Computed values

r2SCAN run on IrGeAs [P2₁/c] finished: K/μ = 1.49, longitudinal acoustic velocity = 5.36 km/s, S-wave velocity V_S = 3.19 km/s, average elastic wave velocity v_m = 3.53 km/s, Debye temperature θ_D = 408 K, minimal lattice thermal conductivity (k_min) = 0.99 W m-1 K-1
r2SCAN with HSE06 band edges run on barium indate (Ba₂In₂O₅) [Ima2], substitutional Cr on the In site (CrIn), Wyckoff site 4b, x = 0.25, y = 0.56, z = 0.03, growth conditions minimizing the defect formation energy (remark: further charges may be stable) finished: formation energy ΔE_f with the Fermi level at the center of the bandgap = -0.68 eV
r2SCAN run on Al₁₆Si₂B₆O₃₇ [C2/m] finished: m_e* = 0.57 m_e
r2SCAN run on SrZrRuO₆ [P-31c] finished: shortest Ru–O distance = 1.92 angstrom, shortest Zr–O distance = 2.09 angstrom, shortest Sr–O distance = 2.53 angstrom